DFT results

Crystal, Space group, System, Method, Result, measured
Rb2UZr2Se6, C2/m, -, r2SCAN+rVV10, nearest-neighbour bond length d(Zr–Se) 2.73 Å; nearest-neighbour bond length d(U–Se) 2.88 Å; nearest-neighbour bond length d(Rb–Se) 3.35 Å, -
ReB2-type RuB2, P63/mmc, -, r²SCAN, "abs. cross section per particle volume (small sphere in water, 400–700 nm) 11 μm²/μm³; abs. cross section per particle volume (small sphere in water, 700–1350 nm) 5.3 μm²/μm³", -
Zr5Zn3, P4/mmm, -, r²SCAN, maximum ρλ over the transport axes 34.4 ×10⁻¹⁶ Ω m², -
GaSbO4, Cmmm, p-type conduction, HSE06 + spin-orbit coupling, "Seebeck coefficient (1e+18 cm⁻³ doping, 300 K) 536 uV/K; Seebeck coefficient (1e+19 cm⁻³ doping, 300 K) 340 uV/K; Seebeck coefficient (1e+20 cm⁻³ doping, 300 K) 159 uV/K; Seebeck coefficient (1e+21 cm⁻³ doping, 300 K) 50 uV/K", -
KPtF6, R-3, -, r²SCAN, enthalpy of formation -1.92 eV atom⁻¹, -
Cu2CdSiSe2S2, C2, electron carriers, r2SCAN + spin-orbit coupling, "(PF/τ)_max (900 K, abs(S) ≥ 100 μV/K) 8.3 ×10¹⁰ W/(m K² s)", -
SrCaSb, I4/mmm, pressurized to 6 GPa, PBEsol, average volume per atom 29.2 A^3/atom, -
YFeSi2, P21/m, "(10-1) surface, ending in Si over Si and Fe", r²SCAN, Δz of surface Si (positive away from the slab center) -0.27 Å, -
Sc6Rh5Au, Cmmm, -, r²SCAN, bulk modulus B_0 143 GPa, -
In(SeO3)(OH), P-1, "(011) surface, ending in SeO (out of SeO2) over O, O (out of SeO2) and InO", r²SCAN, γ_surf 0.40 J/m2, -
Cs2RbK3Br6, C2/m, -, r2SCAN+rVV10, Rb NQCC (absolute value) 5.32 MHz; highest Rb NQR frequency 2.76 MHz, -
Tl2SiS3, P-1, "Tl-site Pb, Wyckoff 2i, x = 0.31, y = 0.26, z = 0.61, growth conditions giving the defect its lowest formation energy", r2SCAN+rVV10 with HSE06 band edges, midgap formation energy 0.24 eV, -
orpiment (As2S3), P21/c, -, "BEEF-vdW, with its ensemble's spread", enthalpy of formation -0.15 eV atom⁻¹, "formation enthalpy = -85.8 kJ/mol (α, orpiment, 298.15 K)"
BiGaO4, Cmmm, -, r²SCAN, 11 component of the elastic stiffness tensor in Voigt notation 435 GPa; 12 component of the elastic stiffness tensor in Voigt notation 8.4 GPa; 13 component of the elastic stiffness tensor in Voigt notation 90.2 GPa; 22 component of the elastic stiffness tensor in Voigt notation 304 GPa; 23 component of the elastic stiffness tensor in Voigt notation 181 GPa; 33 component of the elastic stiffness tensor in Voigt notation 361 GPa, -
Sc2Mg3Au2Zn, P-4m2, -, r²SCAN, DOS at E_F with SOC 0.49 per eV per atom, -
Li2Ag6Al, P42/mnm, (211) surface, r²SCAN, γ_surf 1.00 J/m2, -
SrAl2S4, I422, constrained to the BaAl2S4 lattice, HSE06, calculated direct band gap 4.810 eV, -
Mg6Sn2Si, Immm, absolute temperature 600 K, r²SCAN, ω at 50% κ_ph accumulation (100 nm grains) 65 cm-1; ω at 90% κ_ph accumulation (100 nm grains) 202 cm-1, -
Ti2Pt3Si4, Cmce, -, r²SCAN, mean Bader effective charge Q_B of Ti 1.33 e; mean Bader effective charge Q_B of Pt -1.84 e; mean Bader effective charge Q_B of Si 0.71 e, -
ordered SrIn0.75Ga0.25, Pmm2, -, r²SCAN, modulus of elasticity in shear 19.3 GPa; modulus of elasticity in tension 47.5 GPa; Poisson's coefficient ν 0.23; mass density 4.63 g/cm^3; bulk modulus of elasticity 28.0 GPa; elastic anisotropy (universal index) 1.2, -
Mn2GaGe, I4mm, -, r²SCAN, percentage lattice strain Δa/a at 1% volume dilatation 0.35; percent expansion of the c axis for 1% volume expansion 0.30, -
CsNa2NpI8, P2/m, 237Np Mössbauer spectrum, r²SCAN, Np isomer shift δ (vs. NpAl2) 3 mm/s, -
HfZrFeNi, F-43m, -, r²SCAN, reflectance at a wavelength of 450 nm 44 %; reflectance at a wavelength of 550 nm 50 %; reflectance at a wavelength of 633 nm 50 %; reflectance at a wavelength of 650 nm 49 %, -
La4BiPTe2, P2/m, -, r2SCAN+rVV10, 46 component of the elastic stiffness tensor in Voigt notation 22.0 GPa, -